{"compound": "Rb3ReF8", "space_group": "P63mc", "method": "r2SCAN meta-GGA", "formation energy [eV/atom]": -2.8}